First-principles data

BaSrIn4 (P-6m2) | r²SCAN | CIE 1976 lightness 84 | color coordinate a* 0.00 | CIELAB b* (+ yellow, − blue) 4 | colour coordinate C* (CIELAB) 4
BaCu$_2$As$_4$ (Fddd, orthorhombic) | r²SCAN | CIE 1976 lightness 71 | color coordinate a* -2 | CIELAB b* (+ yellow, − blue) 3 | colour coordinate C* (CIELAB) 3
YMnCoC$_2$ (I$\bar{4}$m2, tetragonal) | r²SCAN | CIE 1976 lightness 76 | color coordinate a* -2 | CIELAB b* (+ yellow, − blue) 8 | colour coordinate C* (CIELAB) 9
Co$_2$Al$_2$Si (P$\bar{3}$m1, trigonal) | r²SCAN | CIE 1976 lightness 70 | color coordinate a* -1 | CIELAB b* (+ yellow, − blue) 10 | colour coordinate C* (CIELAB) 10
TaNiRuZn (F$\bar{4}$3m, cubic) | r²SCAN | CIE 1976 lightness 77 | color coordinate a* 2 | CIELAB b* (+ yellow, − blue) 1 | colour coordinate C* (CIELAB) 2
K$_3$Ag$_2$Cl$_6$ (I4/mmm, tetragonal) | r²SCAN+rVV10 | CIE 1976 lightness 31 | color coordinate a* -10 | CIELAB b* (+ yellow, − blue) 12 | colour coordinate C* (CIELAB) 15
Mg2Rh3P (R-3m) | r²SCAN | CIE 1976 lightness 83 | color coordinate a* -4 | CIELAB b* (+ yellow, − blue) 3 | colour coordinate C* (CIELAB) 5
Sc$_3$Rh$_4$Sb (R$\bar{3}$m, rhombohedral) | r²SCAN | CIE 1976 lightness 72 | color coordinate a* -5 | CIELAB b* (+ yellow, − blue) 9 | colour coordinate C* (CIELAB) 10
Hf$_2$MoZn (P4/mmm, tetragonal) | r²SCAN | CIE 1976 lightness 73 | color coordinate a* 1 | CIELAB b* (+ yellow, − blue) 0.00 | colour coordinate C* (CIELAB) 1
Cu$_8$AuAl$_2$ (C2/m, monoclinic) | r²SCAN | CIE 1976 lightness 84 | color coordinate a* 8 | CIELAB b* (+ yellow, − blue) 10 | colour coordinate C* (CIELAB) 13
Ba$_2$Ni$_4$CuSi$_4$ (C2/m, monoclinic) | r²SCAN | CIE 1976 lightness 74 | color coordinate a* 3 | CIELAB b* (+ yellow, − blue) 8 | colour coordinate C* (CIELAB) 8
Hf$_2$AlSi$_3$ (Amm2, orthorhombic) | r²SCAN | CIE 1976 lightness 76 | color coordinate a* -1 | CIELAB b* (+ yellow, − blue) -1 | colour coordinate C* (CIELAB) 1
BaPdSn$_6$ (P4/mmm, tetragonal) | r²SCAN | CIE 1976 lightness 83 | color coordinate a* 1 | CIELAB b* (+ yellow, − blue) -1 | colour coordinate C* (CIELAB) 1
NbCo2Rh (P4/mmm) | r²SCAN | CIE 1976 lightness 85 | color coordinate a* 0.00 | CIELAB b* (+ yellow, − blue) -1 | colour coordinate C* (CIELAB) 1
LaIrPH (P4/nmm, tetragonal) | r²SCAN | CIE 1976 lightness 73 | color coordinate a* 1 | CIELAB b* (+ yellow, − blue) 3 | colour coordinate C* (CIELAB) 3
HfRhPdCu (Pmmm) | r²SCAN | CIE 1976 lightness 82 | color coordinate a* -2 | CIELAB b* (+ yellow, − blue) -2 | colour coordinate C* (CIELAB) 3